Calculated properties

r²SCAN+rVV10 run on GdNdCs2S4 (P-3m1) (remark: 4f levels left out) finished: theoretical bandgap = 2.5 eV
DFT-PBEsol run on Al8Pt3CuTi4 (I4/mmm) finished: formation energy = -0.6 eV/atom
AFQMC run on BSiAsN4 (R3) finished: energy of cohesion = 5.244 eV/atom
DFT-HSE06 run on BiSe2 (C2/m), Bi 4f7/2 core-level photoemission finished: E_B referred to the valence-band maximum (VBM) = 156.27 eV
DFT-r2SCAN run on Eu(ClO4)3 (P63/m) finished: hydrostatic pressure coefficient of the energy gap = 40.5 meV/GPa, theoretical band-gap deformation potential dE_g/d ln V = -1.00 eV, theoretical hydrostatic deformation potential of the lowest direct gap (dE/d ln V) = -1.00 eV, logarithmic derivative of the magnetic moment with respect to volume = 0.16, bulk modulus = 24.8 GPa
DFT-r2SCAN run on MoZrGe (Cmce) finished: modulus of rigidity = 58 GPa, elastic modulus = 155 GPa
rVV10 run on O (P4_12_12) (remark: doubtful) finished: cell volume per atom = 18 Å³/atom
DFT-r2SCAN run on NiV6Ge (Pm-3) finished: theoretical bandgap = 0.0 eV
r²SCAN+U run on SnMnLaCaO6 (P1) finished: elastic tensor component C24 = 0.4 GPa, elastic tensor component C25 = -3.9 GPa, elastic tensor component C26 = -20.9 GPa, elastic tensor component C34 = -8.6 GPa, elastic tensor component C35 = 0.2 GPa, elastic tensor component C36 = 1.5 GPa
DFT-r2SCAN run on Cd2CaSb2 (P-3m1), 6 GPa finished: min. optical phonon freq. at Γ (imag. as negative) = 56.11 cm-1
r²SCAN+rVV10 run on Cd3As2O8 (P2_1/c) finished: magnetization M = 0.0 μB per atom
DFT-r2SCAN run on amorphous HfO2 with a Sc3Ca overlayer (remark: a learned potential made the glass; this method failed a lab check: effective work function on HfO₂) finished: WF_eff = 3.33 eV
r²SCAN+rVV10 run on PuHg3O2F6 (Cmmm) finished: principal EFG component V_zz at the O site = -17.6 ×10²¹ V/m², η of the EFG at O = 0.21, magnitude of the O quadrupole coupling constant = 10.9 MHz, highest O NQR frequency = 3.24 MHz
DFT-r2SCAN run on Al2SiO5 (Cmc21), (010) surface finished: E_surf = 1.5 J m⁻²
DFT-r2SCAN run on GaInO3 (R-3) finished: hole effective mass in the Fröhlich model = 3.5 m_0, Frohlich mass (electron) = 0.22 m_0
r²SCAN+rVV10 run on film of P-31m Ta2N (0001) on R-3m TlBiTe2 (0001) (remark: this method failed a lab check: work of separation) finished: work of separation = 2.19 J m⁻²